First-principles data

hexagonal Ba1 Bi4 In6 [P-6m2, #187] by r2SCAN+rVV10 -> calculated Eg^SOC 0.00 eV
hexagonal Ag1 Cr2 Cu1 O4 [P-6m2, #187] by r2SCAN+U -> formation energy per atom -1.70 eV atom⁻¹
tetragonal As2 Ce1 Co2 [I4/mmm, #139] by DFT-r2SCAN -> minimum cobalt–arsenic bond distance d_min 2.33 Å, minimum cerium–arsenic bond distance d_min 3.18 Å
CaTmCuSe3 [Cmcm] by DFT-r2SCAN -> V/N 22.7 Å³ per atom
Y2(SO4)3 [R-3c] by DFT-r2SCAN -> average Y vibrational frequency ωav 192 cm^-1, average S vibrational frequency ωav 704 cm^-1, average O vibrational frequency ωav 495 cm^-1
monoclinic Cu2 Sc1 Te4 Y1 [P2/m, #10] by r2SCAN + SOC (remark: The undoped crystal's own electrons and holes change the coefficient by 10 μV/K or more up to 10¹⁸ per cm³ at 300 K, up to 10¹⁹ at 600 K and up to 10²⁰ at 900 K, and the second set's often at heavier doping and lower temperature too. Those values hang on the gap, and on giving electrons and holes the same relaxation time. r2SCAN usually makes a gap too narrow. HSE06 gives these bands a gap of 0.49 eV) -> intrinsic thermopower along the most conductive direction at 300 K 69 μV/K, intrinsic thermopower along the most conductive direction at 600 K 45 μV/K, intrinsic thermopower along the most conductive direction at 900 K 54 μV/K, zero-doping Seebeck coefficient at 300 K in the second most conductive principal direction -92 μV/K, zero-doping Seebeck coefficient at 600 K in the second most conductive principal direction -18 μV/K, zero-doping Seebeck coefficient at 900 K in the second most conductive principal direction 11 μV/K
orthorhombic In5 La1 [Immm, #71] by DFT-r2SCAN -> formation energy per atom -0.39 eV atom⁻¹
trigonal Ir1 Ni2 [P-3m1, #164] by DFT-r2SCAN -> per-atom electron population of the occupied Ni(3d) states 8.7, occupied Ni 3d band center relative to the Fermi level -2.25 eV, per-atom electron population of the occupied Ir(5d) states 8.0, occupied Ir 5d band center relative to the Fermi level -3.74 eV